{"formula": "1T-platinum ditelluride", "xc": "PBEsol", "unit cell volume (Z = 1) [Å³]": 72.78, "volume per atom [Å³]": 24.26}
{"formula": "rhombohedral NaTl2IrO6", "sg": "R3, rhombohedral", "xc": "r2SCAN", "unit cell volume (hexagonal axes) [Å³]": 392.1, "number of atoms in the cell": 30}
{"formula": "beta-mercury sulfide", "sg": "F-43m, cubic", "xc": "PBEsol", "unit cell volume [Å³]": 204.2, "number of formula units Z": 4}
{"formula": "SrCaHf2O6", "sg": "P4/mmm", "xc": "LDA", "unit cell volume [Å³]": 132.6, "number of formula units Z": 1}
{"formula": "tetragonal Dy2Pd2In", "sg": "P4/mbm, tetragonal", "xc": "r2SCAN", "unit cell volume [Å³]": 217.0, "number of atoms in the cell": 10, "volume per atom [Å³]": 21.70}
{"formula": "monoclinic Mg2HfGe3O10", "sg": "Cm, monoclinic", "xc": "r2SCAN", "unit cell volume [Å³]": 360.7, "number of formula units Z": 2}
{"formula": "monoclinic ordered Sc0.8Ga0.2N", "sg": "C2/m, monoclinic", "xc": "r2SCAN", "unit cell volume (20 atoms) [Å³]": 220.3}
{"formula": "tetragonal Nb2PtCu", "sg": "P4/mmm, tetragonal", "xc": "r2SCAN", "unit cell volume (Z = 1) [Å³]": 62.20}
{"formula": "WC-type niobium nitride", "sg": "P-6m2, hexagonal", "xc": "revPBE", "unit cell volume (2 atoms) [Å³]": 22.17, "volume per atom [Å³]": 11.09}
{"formula": "VSi2", "sg": "I4/mmm", "xc": "r2SCAN", "unit cell volume (Z = 2) [Å³]": 75.30}
{"formula": "rhombohedral InGa6P7", "sg": "R3, rhombohedral", "xc": "PBEsol", "unit cell volume (hexagonal axes) [Å³]": 872.9, "number of atoms in the cell": 42}
{"formula": "Hf6GaP2", "sg": "P-62m", "xc": "r2SCAN", "unit cell volume (Z = 1) [Å³]": 166.2}
{"formula": "monoclinic MnFe5Sn2Ge2", "sg": "Cm, monoclinic", "xc": "PBE", "unit cell volume [Å³]": 298.4, "number of formula units Z": 2}
{"formula": "tetragonal Li2B3O4N", "sg": "I-4m2, tetragonal", "xc": "r2SCAN", "unit cell volume [Å³]": 136.2, "number of atoms in the cell": 20}
{"formula": "tetragonal Zr2MoSi2", "sg": "P4/mbm, tetragonal", "xc": "PET-MAD-S 1.6 (machine-learned potential)", "unit cell volume [Å³]": 170.4, "number of formula units Z": 2, "volume per atom [Å³]": 17.04}
{"formula": "ordered Hf0.5Zr0.5O2", "sg": "Pc, monoclinic", "xc": "MACE-MPA-0 (machine-learned potential)", "unit cell volume [Å³]": 144.4, "number of atoms in the cell": 12}
{"formula": "trigonal Zr3BrCl7", "sg": "P3m1, trigonal", "xc": "r²SCAN+rVV10", "unit cell volume [Å³]": 277.3, "number of formula units Z": 1}
{"formula": "Na2Hf2CBi2", "sg": "I4/mmm", "xc": "LDA", "unit cell volume [Å³]": 314.7, "number of formula units Z": 2}
{"formula": "auricupride (AuCu3)", "xc": "PBE", "unit cell volume [Å³]": 54.71, "number of atoms in the cell": 4}
{"formula": "trigonal HfMoSe2Te2", "sg": "P-3m1, trigonal", "xc": "r²SCAN+rVV10", "unit cell volume (6 atoms) [Å³]": 151.5}
{"formula": "calcite CaCO3", "sg": "R-3c", "xc": "PBE", "unit cell volume (hexagonal axes, Z = 6) [Å³]": 380.7, "volume per atom [Å³]": 12.69}
{"formula": "triclinic AsTeSe2", "sg": "P1, triclinic", "xc": "HSEsol", "unit cell volume [Å³]": 270.5, "number of formula units Z": 2}
{"formula": "rhombohedral PbHfO3 (lead hafnate)", "sg": "R3c, rhombohedral", "xc": "r2SCAN", "unit cell volume (hexagonal axes, Z = 6) [Å³]": 422.0}
{"formula": "tetragonal Ti4CAs", "sg": "I-4m2, tetragonal", "xc": "PBE", "unit cell volume (Z = 2) [Å³]": 201.4}
{"formula": "V2O", "sg": "P-3m1", "xc": "HISS", "unit cell volume [Å³]": 30.36, "number of atoms in the cell": 3}
{"formula": "trigonal Al5InAs6", "sg": "P31m, trigonal", "xc": "PET-OMat-S (machine-learned potential)", "unit cell volume (Z = 1) [Å³]": 293.0}
{"formula": "tetragonal TaTiN", "sg": "P4/nmm, tetragonal", "xc": "PBE", "unit cell volume (Z = 2) [Å³]": 76.51}
{"formula": "rhombohedral Cu3ZnAsO8", "sg": "R-3m, rhombohedral", "xc": "r2SCAN", "unit cell volume (hexagonal axes) [Å³]": 406.0, "number of formula units Z": 3}
{"formula": "trigonal Au5Pb2O6", "sg": "P-31m, trigonal", "xc": "PBE", "unit cell volume (13 atoms) [Å³]": 210.1}
{"formula": "tetragonal SrNiSnGe2", "sg": "I4mm, tetragonal", "xc": "MACE-MPA-0 (machine-learned potential)", "unit cell volume [Å³]": 216.0, "number of atoms in the cell": 10}
{"formula": "tetragonal Nd2MgZnSb2O2", "sg": "P-4m2, tetragonal", "xc": "HSE06", "unit cell volume [Å³]": 171.2, "number of formula units Z": 1}
{"formula": "monoclinic CoAl7", "sg": "P2/m, monoclinic", "xc": "HSEsol+SOC", "unit cell volume (Z = 1) [Å³]": 117.3}